Computed values

* Pt$_2$AgZn [Pmmm, orthorhombic]: HSE06 hybrid DFT unit-cell volume (4 atoms) 61.31 Å³
* Ga$_7$AlAs$_8$ [Cm, monoclinic]: PET-OMAD-S (machine-learned potential) unit-cell volume 728.0 Å³, number of formula units Z 2
* alpha-Sn [Fd-3m, cubic]: vdW-DF2 unit-cell volume 332.9 Å³, number of atoms in the cell 8
* CsCuZrN$_2$ [P-4m2, tetragonal]: DFT (PBEsol) unit-cell volume 96.33 Å³, number of formula units Z 1
* GaAlN$_2$ [Pmc2$_1$, orthorhombic]: DFT (PBEsol) unit-cell volume 87.29 Å³, number of formula units Z 2
* K$_2$Sn$_2$S$_5$ [C2/c, monoclinic]: vdW-DF-cx unit-cell volume 943.9 Å³, number of formula units Z 4
* Ta$_{12}$AlSi$_5$C$_6$ [P-62m, hexagonal]: DFT (PBEsol) unit-cell volume 326.9 Å³, number of atoms in the cell 24, volume per atom 13.62 Å³
* Ba$_4$Ge$_3$S$_9$Cl$_2$ [P6$_3$, hexagonal]: MS2 unit-cell volume (Z = 2) 1027 Å³
* Cu$_2$Co$_3$O$_5$ [Pc, monoclinic]: r2SCAN+U unit-cell volume (20 atoms) 204.6 Å³
* C$_{12}$H$_{16}$N$_2$O [P-1, triclinic]: r2SCAN+rVV10 unit-cell volume (Z = 2) 533.8 Å³, volume per atom 8.610 Å³
* VW$_6$Cr [Cmmm, orthorhombic]: r2SCAN meta-GGA unit-cell volume 241.0 Å³, number of atoms in the cell 16
* LaOs$_2$Si [Cmcm, orthorhombic]: r2SCAN+rVV10 unit-cell volume (Z = 4) 307.5 Å³
* Au$_3$Mg$_4$ [I4/mmm, tetragonal]: PET-OMat-S (machine-learned potential) unit-cell volume (Z = 2) 260.5 Å³
* Ti$_4$V$_2$Mo$_5$ [P-1, triclinic]: r2SCAN meta-GGA unit-cell volume 170.2 Å³, number of formula units Z 1
* Pt$_4$Ni$_2$Ge$_3$ [Amm2, orthorhombic]: PET-OMat-S (machine-learned potential) unit-cell volume (Z = 2) 269.1 Å³, volume per atom 14.95 Å³
* ZnAlF$_5$ [C2/c, monoclinic]: r2SCAN meta-GGA unit-cell volume (Z = 4) 319.2 Å³
* orthorhombic Ba3AsBr3 [Pmmm]: r2SCAN+rVV10 unit-cell volume 287.1 Å³, number of formula units Z 1
* La$_6$Cu$_7$ScO$_{14}$ [R-3, rhombohedral]: r2SCAN meta-GGA unit-cell volume (hexagonal axes) 1447 Å³, number of formula units Z 3, volume per atom 17.23 Å³
* Al$_2$IrCrO$_8$ [Cmmm, orthorhombic]: PET-OMat-S (machine-learned potential) unit-cell volume (24 atoms) 236.8 Å³
* Ta$_{12}$W [R-3m, rhombohedral]: r2SCAN meta-GGA unit-cell volume (hexagonal axes) 720.3 Å³, number of formula units Z 3, volume per atom 18.47 Å³
* SnCdO$_2$ [P2$_1$/m, monoclinic]: r2SCAN+rVV10 unit-cell volume 134.0 Å³, number of formula units Z 2
* NaUO$_3$ [Pm-3m, cubic]: r2SCANh unit-cell volume 77.37 Å³, number of atoms in the cell 5
* Sc$_2$CrO$_6$ [I-42m, tetragonal]: r2SCAN meta-GGA unit-cell volume 207.4 Å³, number of formula units Z 2, volume per atom 11.52 Å³
* CsPd$_2$Rh$_2$O$_8$ [Cmcm, orthorhombic]: r2SCAN meta-GGA unit-cell volume 916.2 Å³, number of formula units Z 4